Simulation summary

Q: What does r2SCAN give for a self-localized electron in monoclinic YOF (space group P2₁/c)?
A: The stabilisation energy of the self-trapped state is 0.60 eV, the energy level below the conduction band minimum is 2.20 eV and the lattice distortion energy is 1.60 eV.

Task: estimate the r2SCAN result for a self-localized electron in alpha-KHF₂ (remark: no self-trapped carrier was found).
Answer: stabilisation energy of the self-trapped state 0.00 eV

Task: estimate the r2SCAN result for hole self-trapping in monoclinic Ba₂ZnSi₂O₇ (space group C2/c).
Answer: stabilisation energy of the self-trapped state 0.57 eV, trap level above the valence band edge 1.67 eV and lattice distortion energy 1.10 eV

Q: What does r²SCAN+rVV10 give for hole self-trapping in tetragonal AgCd₂AlTe₄ (space group I4̄2m) (remark: no self-trapped carrier was found)?
A: The stabilisation energy of the self-trapped state is 0.00 eV.

Q: What does r2SCAN give for a self-trapped electron in Ba3(PO4)2 (space group R-3m)?
A: The stabilisation energy of the self-trapped state is 0.43 eV, the energy level below the conduction band minimum is 1.20 eV, the lattice distortion energy is 0.77 eV and the activation energy for hopping is 0.05 eV.

Task: estimate the r2SCAN result for a self-trapped electron in Ti2Ni2GaSb (space group I-42d) (remark: no self-trapped carrier was found).
Answer: stabilisation energy of the self-trapped state 0.00 eV

Q: What does r²SCAN+rVV10 give for a self-localized electron in tetragonal AuAlTe₂ (space group P4₂/m) (remark: no self-trapped carrier was found)?
A: The stabilisation energy of the self-trapped state is 0.00 eV.

Task: estimate the r2SCAN result for a self-trapped hole in BaSi4O9 (space group P-6c2).
Answer: stabilisation energy of the self-trapped state 0.69 eV, trap level above the valence band edge 1.95 eV, lattice distortion energy 1.26 eV and activation energy for hopping 0.06 eV